[DFT-PBEsol] trigonal GaSi2 [P-3m1]: conventional cell volume (3 atoms) = 46.52 Å³
[DFT (LDA)] LaGa2Al2 [Fmmm]: unit cell volume (20 atoms) = 386.4 Å³, volume per atom = 19.32 Å³
[DFT-PBEsol] cubic FeMnNbZr [F-43m]: unit cell volume = 232.7 Å³, number of formula units Z = 4, volume per atom = 14.54 Å³
[TM] rhombohedral V2TaC2 [R-3m]: unit cell volume (hexagonal axes, Z = 3) = 165.2 Å³
[DFT-r2SCAN] tetragonal ZnAu6Ge [I4/mmm]: volume of the unit cell = 279.7 Å³, number of formula units Z = 2
[DFT-r2SCAN] monoclinic IrLaC2 [Cc]: cell volume V = 243.7 Å³, number of formula units Z = 4, volume per atom = 15.23 Å³
[DFT-r2SCAN] monoclinic Au2ScLaO6 [P2/m]: unit cell volume (10 atoms) = 144.0 Å³, volume per atom = 14.40 Å³
[r2SCAN+U] rhombohedral CoKCl3 [R-3c]: unit cell volume (hexagonal axes, Z = 6) = 694.2 Å³
[DFT-r2SCAN] tetragonal AlMn4Sb4 [I4/m]: cell volume V (Z = 2) = 390.2 Å³
[DFT-PBEsol] cubic CoNaCs2F6 [Fm-3m]: volume of the unit cell = 647.8 Å³, number of formula units Z = 4, volume per atom = 16.19 Å³
[optB88-vdW] Rb2CsRhF6 [Fm-3m]: unit-cell volume (Z = 4) = 825.6 Å³, volume per atom = 20.64 Å³
[DFT-r2SCAN] rocksalt yttrium monobismuthide [Fm-3m]: unit-cell volume (Z = 4) = 252.8 Å³, volume per atom = 31.60 Å³